[DFT-r2SCAN] trigonal RhAuAl₃ [P3m1]: unit-cell volume (Z = 1) = 80.80 Å³, volume per atom = 16.16 Å³
[PET-OMat-S (machine-learned potential)] monoclinic Hg₃Zn₃Se₄Te₂ [Cm]: unit-cell volume = 698.3 Å³, number of atoms in the cell = 24, volume per atom = 29.10 Å³
[r2SCAN+U] triclinic Ce₄Pu₃O₁₂ [P1̄]: unit-cell volume = 294.1 Å³, number of atoms in the cell = 19, volume per atom = 15.48 Å³
[DFT-PBEsol] trigonal ZnS [P3m1]: unit-cell volume = 538.0 Å³, number of formula units Z = 14, volume per atom = 19.21 Å³